* G-phase Co16Ge7Zr6, neutral missing Zr atom, Zr-rich conditions: r2SCAN meta-GGA formation energy E_f 4.40 eV
* Mo2NbS4 (C2/m, monoclinic): MS-PBEl ΔE_f -0.67 eV atom⁻¹
* BaPb2Se3 (Immm): HSE06 hybrid DFT calculated minimum direct energy gap 2.05 eV, calculated band gap with SOC 1.24 eV, calculated E_g^dir (with SOC) 1.24 eV
* BaIrO6Ru (P312, trigonal), at a temperature of 300 K: r2SCAN meta-GGA median mean free path Λ of thermal energy carriers 17 nm, median phonon group velocity (heat-carrying modes) 2.3 km/s, median relaxation time of heat-carrying phonons 8.5 ps
* Hg4S3Te (Pmn21, orthorhombic), conduction-band electrons: r2SCAN with spin–orbit coupling (remark: The undoped crystal's own electrons and holes change the coefficient by 10 μV/K or more up to 10¹⁸ per cm³ at 300 K, up to 10¹⁹ at 600 K and up to 10¹⁹ at 900 K, and the second set's often at heavier doping and lower temperature too. Those values hang on the gap, and on giving electrons and holes the same relaxation time. r2SCAN usually makes a gap too narrow) thermoelectric power at 600 K and a carrier density of 1e+18 cm⁻³ -74 μV/K, thermoelectric power at 600 K and a carrier density of 1e+19 cm⁻³ -80 μV/K
* ScZr2Zn (P4mm): r2SCAN meta-GGA scandium 3d density of states at the Fermi energy per eV per scandium atom 0.99, zirconium 4d density of states at the Fermi energy per eV per zirconium atom 0.95, zinc 3d density of states at the Fermi energy per eV per zinc atom 0.016
* LaNi2O4 (C2/c, monoclinic): r2SCAN+U average La Bader charge 2.17 e, average Ni Bader charge 1.29 e, average O Bader charge -1.19 e
* Ga2STe2 (Imm2, orthorhombic), ε_biax = -0.75% in the (100) plane: optB88-vdW harmonic mean of the directional hole effective masses 0.353 mₑ